DFT results

r2SCAN+rVV10 gives Ag2MnGeTe4 (space group I-42m) a bulk modulus B0 of 46 GPa.

HSE06 gives ZrSi2(010)/Si(001) contact with Sb dopant atoms on interfacial Si sites (1.69×10¹⁴ per cm²) (remark: an idealized interface; the same calculation in r2SCAN failed its lab check) an n-type Schottky barrier height of 0.34 eV and a hole Schottky barrier height of 0.81 eV.

r2SCAN+rVV10 predicts that BiTeCl (space group P63mc) (at 300 K) has a median free path of the heat carriers of 25 nm, a κ-weighted median phonon speed of 1.4 km/s and a median τph (heat carriers) of 18 ps.

MS2 predicts that TaPtAl(110) surface (space group #216) (19.1 Å film) has a calculated VBM–CBM gap of 0.00 eV.

r2SCAN predicts that Be3(PO4)2 (space group C2/c) has a shear modulus of 74.0 GPa, a modulus of elasticity of 182 GPa, a Poisson ratio (ν) of 0.23, a mass density of 2.87 g/cc, a bulk modulus of 110 GPa and a universal elastic anisotropy index of 0.34.

r2SCAN+rVV10 shifted to the HSE06 gap predicts that AgAuC4S4O12F12 (space group #15) has a long-wavelength index of refraction of 1.67, an ion-clamped dielectric constant of 2.78, an index of refraction at 589 nm of 1.65, a Δn (long-wavelength limit) of 0.138, a birefringence at a wavelength of 589 nm of 0.142 and an E_onset (direct absorption, α = 1/μm) of 2.04 eV.

As measured, PrGaO3 (Pnma) has a density of 7.399 g/cm³ (perovskite, from unit-cell volume). r2SCAN+rVV10 predicts that perovskite praseodymium gallate has a mass density of 7.39 g/cc and a decomposition energy ΔEd (compound minus competing phases) of -30 meV/atom.

r2SCAN predicts that Ca2ZrPt7P3 (space group #119) has a Ca-3d N(EF) per eV per Ca atom of 0.17, a Zr-4d N(EF) per eV per Zr atom of 0.24, a Pt-5d N(EF) per eV per Pt atom of 0.30 and a P-3p N(EF) per eV per P atom of 0.30.

r2SCAN gives TaAl2 (space group #62) a shear modulus of 95 GPa and a modulus of elasticity of 235 GPa.

HSE06 predicts that the point defect Va_Bi in Bi3SbTe6 (space group #11) (site 2e at 0.42 0.25 0.86) (remark: further charges may be stable) has a transition level (+3/+1) above Ev of 0.26 eV, a transition level (+3/+1) below Ec of 0.69 eV, a transition level (+1/-3) above Ev of 0.51 eV and a transition level (+1/-3) below Ec of 0.44 eV.

r2SCAN-L gives MoGa (space group #141) a volume per atom of 15.4 Å³ per atom.

r2SCAN+rVV10 gives C24H28B2CaN16O2 (space group #2) a convex hull distance ΔE_hull of 175 meV/atom, a cohesion energy of 5.00 eV atom⁻¹ and a mass density of 1.43 g/cc.

r2SCAN predicts that Sr3Th3UN8 (space group #166) has a formation energy of -1.53 eV atom⁻¹.

r2SCAN gives La3WN5 (space group #140) a splitting of the top two valence bands of 0.00 eV.

r2SCAN+rVV10 predicts that the 2D heterostructure MgCl2/SnS has an interlayer binding energy of 11.0 meV/Å^2, an interlayer distance of 3.48 Å and an interfacial dipole of -0.185 eV.

r2SCAN+rVV10 predicts that Ag(HF2)2F2 (space group #12) has a calculated VBM–CBM gap of 1.04 eV.